Simulation summary

## barite (BaSO<sub>4</sub>)
DFT-r2SCAN results
static dielectric constant: 11.0
measured: static permittivity = 7.62 (principal axis I)

## Mg3InGa2 (P4/mmm)
DFT-r2SCAN results
mean Bader charge (Mg): 1.49 e
mean Bader charge (In): -1.22 e
mean Bader charge (Ga): -1.63 e

## La<sub>x</sub>Y<sub>1−x</sub>GaO<sub>3</sub> (x = 0.5)/PbTiO<sub>3</sub>, strained to SrTiO<sub>3</sub> (001)
a dielectric-dependent hybrid + spin-orbit coupling results
hole barrier from the first layer into the second: -1.359 eV
theoretical first layer's gap: 5.928 eV
theoretical second layer's gap: 2.410 eV

## amorphous zirconium hafnium titanium tantalum oxide (Zr<sub>0.44</sub>Hf<sub>0.25</sub>Ti<sub>0.25</sub>Ta<sub>0.06</sub>O<sub>2.03</sub>)
r2SCAN+rVV10 results
remark: a learned potential made the glass
Cahill-Pohl minimum thermal conductivity at 300 K: 1.0 W/(m K)
Cahill-Pohl minimum thermal conductivity at high temperature: 1.2 W/(m K)
longitudinal speed of sound: 5.38 km/s
transverse speed of sound: 2.84 km/s